| Crystal | Symmetry | Method | Plasma energy [eV] | Root mean square (RMS) electron velocity on the Fermi surface [×10⁵ m/s] | Resistivity–mean free path product (ρλ) [×10⁻¹⁶ Ω m²] | ħω_p,min [eV] | ωp,max [eV] | ρλ product along the best axis [×10⁻¹⁶ Ω m²] |
|---|---|---|---|---|---|---|---|---|
| trigonal Cu2PtSc3 | P-3m1, trigonal | r2SCAN meta-GGA | 4.19 | 4.32 | 12.7 | 4.17 | 4.25 | 12.4 |